With DFT (r2SCAN), we obtain for ScTaNi2Pt4 [Pmm2, orthorhombic] a plasma frequency of 3.09 eV, a rms Fermi velocity of 3.16 ×10⁵ m/s, a resistivity times mean free path of 18.1 ×10⁻¹⁶ Ω m², a lowest plasma frequency of 2.63 eV, a highest plasma frequency of 3.46 eV and a resistivity times mean free path along best axis of 13.8 ×10⁻¹⁶ Ω m².

With DFT (r2SCAN), we obtain for NbSn2 [P6_222, hexagonal] a plasma frequency of 2.71 eV, a rms Fermi velocity of 2.80 ×10⁵ m/s, a resistivity times mean free path of 21.3 ×10⁻¹⁶ Ω m², a lowest plasma frequency of 2.50 eV, a highest plasma frequency of 3.10 eV and a resistivity times mean free path along best axis of 19.3 ×10⁻¹⁶ Ω m².

Calculations on Sr2Pd5Ga5 [Pmmm, orthorhombic] with DFT (r2SCAN) yield a plasma frequency of 4.53 eV, a rms Fermi velocity of 5.90 ×10⁵ m/s, a resistivity times mean free path of 16.2 ×10⁻¹⁶ Ω m², a lowest plasma frequency of 3.93 eV, a highest plasma frequency of 5.22 eV and a resistivity times mean free path along best axis of 13.3 ×10⁻¹⁶ Ω m².

With DFT (r2SCAN), we obtain for MgZr3 [Pmmn] a plasma frequency of 2.19 eV, a rms Fermi velocity of 2.27 ×10⁵ m/s, a resistivity times mean free path of 25.2 ×10⁻¹⁶ Ω m², a lowest plasma frequency of 2.05 eV, a highest plasma frequency of 2.42 eV and a resistivity times mean free path along best axis of 21.9 ×10⁻¹⁶ Ω m².

With DFT (r2SCAN), we obtain for Cu3MnS4 [Pmn2_1, orthorhombic] a plasma frequency of 1.78 eV, a rms Fermi velocity of 2.30 ×10⁵ m/s, a resistivity times mean free path of 39.6 ×10⁻¹⁶ Ω m², a lowest plasma frequency of 1.26 eV, a highest plasma frequency of 2.18 eV and a resistivity times mean free path along best axis of 29.1 ×10⁻¹⁶ Ω m².

With DFT (r2SCAN), we obtain for Ti2Mn2IrPtAl2 [P-4m2, tetragonal] a plasma frequency of 1.89 eV, a rms Fermi velocity of 2.35 ×10⁵ m/s, a resistivity times mean free path of 35.6 ×10⁻¹⁶ Ω m², a lowest plasma frequency of 1.68 eV, a highest plasma frequency of 1.99 eV and a resistivity times mean free path along best axis of 35.5 ×10⁻¹⁶ Ω m².

With DFT (r2SCAN), we obtain for Zr5Nb [P-62m, hexagonal] a plasma frequency of 3.16 eV, a rms Fermi velocity of 2.59 ×10⁵ m/s, a resistivity times mean free path of 14.2 ×10⁻¹⁶ Ω m², a lowest plasma frequency of 3.02 eV, a highest plasma frequency of 3.42 eV and a resistivity times mean free path along best axis of 10.9 ×10⁻¹⁶ Ω m².

Calculations on Y2NiPdGa4 [Amm2, orthorhombic] with DFT (r2SCAN) yield a plasma frequency of 3.99 eV, a rms Fermi velocity of 5.28 ×10⁵ m/s, a resistivity times mean free path of 17.1 ×10⁻¹⁶ Ω m², a lowest plasma frequency of 3.31 eV, a highest plasma frequency of 4.68 eV and a resistivity times mean free path along best axis of 12.3 ×10⁻¹⁶ Ω m².

Calculations on Zr2VIr3 [P6_3/mmc, hexagonal] with DFT (r2SCAN) yield a plasma frequency of 3.07 eV, a rms Fermi velocity of 2.44 ×10⁵ m/s, a resistivity times mean free path of 14.3 ×10⁻¹⁶ Ω m², a lowest plasma frequency of 2.48 eV, a highest plasma frequency of 3.99 eV and a resistivity times mean free path along best axis of 9.21 ×10⁻¹⁶ Ω m².

Calculations on BaPt6Ga12 [R-3m] with DFT (r2SCAN) yield a plasma frequency of 1.97 eV, a rms Fermi velocity of 3.61 ×10⁵ m/s, a resistivity times mean free path of 49.4 ×10⁻¹⁶ Ω m², a lowest plasma frequency of 1.82 eV, a highest plasma frequency of 2.23 eV and a resistivity times mean free path along best axis of 39.0 ×10⁻¹⁶ Ω m².

Calculations on LaSc2Cu4Al [R-3m, rhombohedral] with DFT (r2SCAN) yield a plasma frequency of 2.56 eV, a rms Fermi velocity of 2.72 ×10⁵ m/s, a resistivity times mean free path of 22.9 ×10⁻¹⁶ Ω m², a lowest plasma frequency of 2.35 eV, a highest plasma frequency of 2.66 eV and a resistivity times mean free path along best axis of 20.8 ×10⁻¹⁶ Ω m².

With DFT (r2SCAN), we obtain for Co8FeS8 [Fm-3m, cubic] a plasma frequency of 2.24 eV, a rms Fermi velocity of 2.77 ×10⁵ m/s, a resistivity times mean free path of 28.0 ×10⁻¹⁶ Ω m² and a spin polarisation of current of -14 %.

With r2SCAN+rVV10, we obtain for Ba8IrAg2 [C2/m, monoclinic] a plasma frequency of 1.36 eV, a rms Fermi velocity of 2.39 ×10⁵ m/s, a resistivity times mean free path of 68.4 ×10⁻¹⁶ Ω m², a lowest plasma frequency of 1.28 eV, a highest plasma frequency of 1.41 eV and a resistivity times mean free path along best axis of 63.3 ×10⁻¹⁶ Ω m².

Calculations on WFe2Pt [I-4m2, tetragonal] with DFT (r2SCAN) yield a plasma frequency of 3.89 eV, a rms Fermi velocity of 3.65 ×10⁵ m/s, a resistivity times mean free path of 13.2 ×10⁻¹⁶ Ω m², a lowest plasma frequency of 3.20 eV, a highest plasma frequency of 4.19 eV and a resistivity times mean free path along best axis of 11.8 ×10⁻¹⁶ Ω m².

With DFT (r2SCAN), we obtain for Ca2Rh2In [Immm, orthorhombic] a plasma frequency of 4.09 eV, a rms Fermi velocity of 6.62 ×10⁵ m/s, a resistivity times mean free path of 20.4 ×10⁻¹⁶ Ω m², a lowest plasma frequency of 3.31 eV, a highest plasma frequency of 4.48 eV and a resistivity times mean free path along best axis of 18.0 ×10⁻¹⁶ Ω m².

With DFT (r2SCAN), we obtain for Y2Ni15Ir2 [R-3m, rhombohedral] a plasma frequency of 3.10 eV, a rms Fermi velocity of 2.28 ×10⁵ m/s, a resistivity times mean free path of 14.7 ×10⁻¹⁶ Ω m², a lowest plasma frequency of 2.95 eV, a highest plasma frequency of 3.38 eV and a resistivity times mean free path along best axis of 12.7 ×10⁻¹⁶ Ω m².

Calculations on Ta10Ga6C [P-31m, trigonal] with DFT (r2SCAN) yield a plasma frequency of 3.15 eV, a rms Fermi velocity of 3.34 ×10⁵ m/s, a resistivity times mean free path of 19.3 ×10⁻¹⁶ Ω m², a lowest plasma frequency of 2.10 eV, a highest plasma frequency of 4.58 eV and a resistivity times mean free path along best axis of 9.84 ×10⁻¹⁶ Ω m².

Calculations on VCoB2 [Pnma, orthorhombic] with DFT (r2SCAN) yield a plasma frequency of 2.10 eV, a rms Fermi velocity of 1.57 ×10⁵ m/s, a resistivity times mean free path of 19.1 ×10⁻¹⁶ Ω m², a lowest plasma frequency of 1.77 eV, a highest plasma frequency of 2.33 eV and a resistivity times mean free path along best axis of 15.7 ×10⁻¹⁶ Ω m².

Calculations on YNiSb [P6_3/mmc, hexagonal] with DFT (r2SCAN) yield a plasma frequency of 2.79 eV, a rms Fermi velocity of 3.83 ×10⁵ m/s, a resistivity times mean free path of 27.5 ×10⁻¹⁶ Ω m², a lowest plasma frequency of 2.31 eV, a highest plasma frequency of 3.00 eV and a resistivity times mean free path along best axis of 26.3 ×10⁻¹⁶ Ω m².

With r2SCAN+rVV10, we obtain for Sc6GaTe5 [C2/m, monoclinic] a plasma frequency of 3.34 eV, a rms Fermi velocity of 4.40 ×10⁵ m/s, a resistivity times mean free path of 20.1 ×10⁻¹⁶ Ω m², a lowest plasma frequency of 3.18 eV, a highest plasma frequency of 3.41 eV and a resistivity times mean free path along best axis of 18.8 ×10⁻¹⁶ Ω m².

With DFT (r2SCAN), we obtain for La6Ru2In [C2/m, monoclinic] a plasma frequency of 2.95 eV, a rms Fermi velocity of 3.30 ×10⁵ m/s, a resistivity times mean free path of 19.4 ×10⁻¹⁶ Ω m², a lowest plasma frequency of 2.76 eV, a highest plasma frequency of 3.07 eV and a resistivity times mean free path along best axis of 17.6 ×10⁻¹⁶ Ω m².

With DFT (r2SCAN), we obtain for ordered Ba0.5Ca0.5MgGa [P-3m1, trigonal] a plasma frequency of 3.14 eV, a rms Fermi velocity of 4.59 ×10⁵ m/s, a resistivity times mean free path of 24.0 ×10⁻¹⁶ Ω m², a lowest plasma frequency of 2.81 eV, a highest plasma frequency of 3.30 eV and a resistivity times mean free path along best axis of 22.2 ×10⁻¹⁶ Ω m².

Calculations on Sr3Ni4Cu4 [I-43m, cubic] with DFT (r2SCAN) yield a plasma frequency of 0.82 eV, a rms Fermi velocity of 1.83 ×10⁵ m/s and a resistivity times mean free path of 146 ×10⁻¹⁶ Ω m².

With DFT (r2SCAN), we obtain for NiIr4In5 [P4/mmm] a plasma frequency of 5.26 eV, a rms Fermi velocity of 6.85 ×10⁵ m/s, a resistivity times mean free path of 13.6 ×10⁻¹⁶ Ω m², a lowest plasma frequency of 4.96 eV, a highest plasma frequency of 5.82 eV and a resistivity times mean free path along best axis of 11.4 ×10⁻¹⁶ Ω m².

Calculations on Nb6MnRh [Pm-3, cubic] with DFT (r2SCAN) yield a plasma frequency of 2.34 eV, a rms Fermi velocity of 2.07 ×10⁵ m/s and a resistivity times mean free path of 21.9 ×10⁻¹⁶ Ω m².

Calculations on YRhIn4Ga [P4/mmm, tetragonal] with DFT (r2SCAN) yield a plasma frequency of 5.04 eV, a rms Fermi velocity of 8.00 ×10⁵ m/s, a resistivity times mean free path of 16.8 ×10⁻¹⁶ Ω m², a lowest plasma frequency of 4.15 eV, a highest plasma frequency of 5.44 eV and a resistivity times mean free path along best axis of 14.7 ×10⁻¹⁶ Ω m².

With DFT (r2SCAN), we obtain for SrPdZnSi2 [I-4m2, tetragonal] a plasma frequency of 5.18 eV, a rms Fermi velocity of 7.90 ×10⁵ m/s, a resistivity times mean free path of 15.1 ×10⁻¹⁶ Ω m², a lowest plasma frequency of 5.06 eV, a highest plasma frequency of 5.42 eV and a resistivity times mean free path along best axis of 13.4 ×10⁻¹⁶ Ω m².

Calculations on Sc3Pd4 [R-3, rhombohedral] with DFT (r2SCAN) yield a plasma frequency of 3.10 eV, a rms Fermi velocity of 3.77 ×10⁵ m/s, a resistivity times mean free path of 20.6 ×10⁻¹⁶ Ω m², a lowest plasma frequency of 3.00 eV, a highest plasma frequency of 3.15 eV and a resistivity times mean free path along best axis of 20.4 ×10⁻¹⁶ Ω m².

Calculations on Sr3Mg7Pt4 [C2/m] with DFT (r2SCAN) yield a plasma frequency of 3.67 eV, a rms Fermi velocity of 5.35 ×10⁵ m/s, a resistivity times mean free path of 20.8 ×10⁻¹⁶ Ω m², a lowest plasma frequency of 3.25 eV, a highest plasma frequency of 4.02 eV and a resistivity times mean free path along best axis of 17.5 ×10⁻¹⁶ Ω m².

With DFT (r2SCAN), we obtain for CaCu2In9 [I4_1/amd, tetragonal] a plasma frequency of 3.96 eV, a rms Fermi velocity of 6.91 ×10⁵ m/s, a resistivity times mean free path of 23.2 ×10⁻¹⁶ Ω m², a lowest plasma frequency of 3.62 eV, a highest plasma frequency of 4.56 eV and a resistivity times mean free path along best axis of 17.8 ×10⁻¹⁶ Ω m².

With r2SCAN+rVV10, we obtain for NaPbIn2I6 [R3] a plasma frequency of 1.49 eV, a rms Fermi velocity of 3.18 ×10⁵ m/s, a resistivity times mean free path of 76.3 ×10⁻¹⁶ Ω m², a lowest plasma frequency of 0.88 eV, a highest plasma frequency of 1.71 eV and a resistivity times mean free path along best axis of 60.8 ×10⁻¹⁶ Ω m².

With DFT (r2SCAN), we obtain for BaNi2Sn2 [C2/m, monoclinic] a plasma frequency of 3.89 eV, a rms Fermi velocity of 5.15 ×10⁵ m/s, a resistivity times mean free path of 17.6 ×10⁻¹⁶ Ω m², a lowest plasma frequency of 3.30 eV, a highest plasma frequency of 4.68 eV and a resistivity times mean free path along best axis of 11.7 ×10⁻¹⁶ Ω m².